Simulation summary

- orthorhombic NiPtCuGa (Pmmm): r²SCAN mean Bader basin volume (Ni) 11.3 Å³, mean Bader basin volume (Pt) 17.9 Å³, mean Bader basin volume (Cu) 10.7 Å³, mean Bader basin volume (Ga) 11.0 Å³
- orthorhombic Mg2Ag4Zn (Cmmm): r²SCAN elastic constant (C11) 106 GPa, elastic constant (C12) 59.4 GPa, elastic constant (C13) 57.0 GPa, elastic constant (C22) 93.4 GPa, elastic constant (C23) 70.4 GPa, elastic constant (C33) 99.4 GPa
- tetragonal Li2In3Ge3 (I-4m2): GGA-PBEsol density 5.27 g/cm³, energy above competing phases 49 meV/atom, states at Fermi level 0.26 per eV per atom
- rhombohedral Sc6WO12 (R-3), V_Sc^0, Sc-rich regime: r²SCAN defect formation energy 13.12 eV
- Na3Yb2(BO3)3 (Amm2): HSE theoretical least direct gap 4.02 eV
- tetragonal LaFeSn (P4/nmm): r²SCAN resistivity times mean free path along worst axis 41.5 ×10⁻¹⁶ Ω m²
- LiCaBO3 (Pbca): r²SCAN distance to the next valence band 0.03 eV
- triclinic TeSeF (P-1), at T = 300 K: r2SCAN+rVV10 (remark: metallic, and in good metals electrons carry most of the heat; the lattice part leaves out scattering by electrons, so may be too high) lattice thermal conductivity 2.7 W/(m K), isotopically pure lattice thermal conductivity 2.7 W/(m K), lattice thermal conductivity in 100 nm grains 2.3 W/(m K), lattice thermal diffusivity 1.5 mm²/s, isochoric heat capacity 1.77 MJ/(m³ K), heat capacity weighted anharmonic linewidth percent of frequency 3.7
- monoclinic ReH2Cl6 (C2/c): HSE theoretical least direct gap 2.59 eV
- tetragonal MnVFeSi (I-4m2), periodic 3/3 multilayer: GGA-PBEsol (remark: doubtful) volume 11.4 Å³ per atom
- K3Ag3As2 (R-3m), C on As's site: r2SCAN+rVV10 with HSE06 band edges transition level above valence band (+1/0) 0.31 eV, transition level below conduction band (+1/0) 1.33 eV, transition level above valence band (0/-1) 1.04 eV, transition level below conduction band (0/-1) 0.59 eV
- rhombohedral Na3Ag3Sb2 (R-3m): GGA-PBEsol elastic constant C44 11.82 GPa, Poisson's ratio (Hill average) 0.296, longitudinal speed of sound in a polycrystal 3.034 km/s, transverse speed of sound in a polycrystal 1.634 km/s, elastic Debye temperature 185.8 K
- monoclinic K3Na2OsO6 (C2/m): r²SCAN electron density of states mass 4.3 m_e, effective density of conduction states at 300 K 2.2e+20 per cm³, distance to the next conduction band of its spin 0.08 eV, hole mass 3.8 m_e, hole density of states mass 7.5 m_e, effective density of valence states at 300 K 5.2e+20 per cm³
- orthorhombic MgMnO3 (Cmcm), at the lattice parameters of MgVO3: PBEsol+DMFT largest lasting moment of a d shell in the paramagnet 2.852 μB, largest instantaneous moment of a d shell 3.056 μB
- orthorhombic Ti2OF5 (Imm2): SevenNet-l3i5 (machine-learned potential) lowest optical phonon at the zone centre (negative if imaginary) 49.57 cm⁻¹
- monoclinic ZnCrF5 (C2/c): r2SCAN+U effective density of valence states at 300 K 3.8e+20 per cm³, distance to the next valence band of its spin 0.02 eV, distance to the valence top of the other spin 1.50 eV
- trigonal Pb2SnSeTe2 (P3m1), Se_Sn^0, calculated in a cell of 24 atoms: GGA-PBEsol (remark: doubtful: the moment doesn't fit the electron count, so bands are partly filled on this k-mesh) theoretical gap between filled and empty levels 0.000 eV
- tetragonal ErAgTe2 (P-421m): HSE (remark: 4f levels left out) theoretical least direct gap 1.45 eV, theoretical band gap with spin-orbit coupling 1.34 eV, theoretical least direct gap with spin-orbit coupling 1.38 eV
- SrBiTaO6 (P-31c): r²SCAN nearest neighbours (Ta–O) 2.00 Å, nearest neighbours (Bi–O) 2.10 Å, nearest neighbours (Sr–O) 2.57 Å
- orthorhombic Mo2IrB2 (Pnnm): r²SCAN (remark: metallic, and in good metals electrons carry most of the heat) bulk over shear modulus 2.09, longitudinal sound speed 6.66 km/s, transverse sound speed 3.60 km/s, mean sound speed 4.02 km/s, Debye temperature 535 K, minimum lattice thermal conductivity 1.5 W/(m K)
- příbramite (CuSbSe2) (Pnma), Cr_Cu: DD-RSH-CAM transition level below conduction band (+1/0) 0.44 eV
- LiGaAs2O7 (C2), neutral Ga interstitial, 33-atom cell, from the pure elements: DFT-LDA (remark: doubtful: it includes the strain energy of another functional's geometry) defect formation energy 0.89 eV
- tetragonal SrIrGe2Si (I4mm): r²SCAN unscreened plasma energy of free electrons 4.38 eV, least unscreened plasma energy over polarisations 4.00 eV, lowest plasmon 15.70 eV, plasmonic quality −ε1/ε2 at 633 nm 0.63, sunlight absorbed by an opaque piece 41 %, daylight through a 10 nm film 34 %
- triclinic MnPO3F·2H2O (P-1): r2SCAN+U+rVV10 shifted to the HSE06 gap refractive index at 589 nm (at 21° from c) 1.55, refractive index at 589 nm (at 32° from a) 1.59, refractive index at 589 nm (at 23° from b) 1.60
- triclinic C10H10Cl3MnN2O (P-1): r2SCAN+rVV10 net moment 0.00 μB per atom
- film of TaGe2 on BP (001): r²SCAN interface energy 1.73 J/m²
- orthorhombic Y2CoRhAl (Imm2): r²SCAN plasma frequency 2.06 eV, rms Fermi velocity 2.50 ×10⁵ m/s, resistivity times mean free path 32.6 ×10⁻¹⁶ Ω m², lowest plasma frequency 1.51 eV, highest plasma frequency 2.82 eV, resistivity times mean free path along best axis 19.3 ×10⁻¹⁶ Ω m²
- tetragonal CsLiZnO2 (I-4m2): DFT-LDA lowest optical phonon at the zone centre (negative if imaginary) 59.87 cm⁻¹
- non-crystalline 57HfO2–43BaO (mol%): r²SCAN (remark: a learned potential made the glass) static dielectric constant 15.475
- tetragonal La2Ni4RhGe3 (P-4m2): r²SCAN bulk modulus 127 GPa
- orthorhombic SrAgGa4 (Cmcm): r²SCAN unscreened plasma energy of free electrons 4.55 eV, least unscreened plasma energy over polarisations 4.00 eV, lowest plasmon 12.77 eV, plasmonic quality −ε1/ε2 at 633 nm 0.72, sunlight absorbed by an opaque piece 26 %, daylight through a 10 nm film 17 %
- 4H-SiC (P63mc), B_C-C_i: HSE (remark: B_C–C_i(+3) has rearranged away from the named sites) net spin moment (charge +3) 0 μB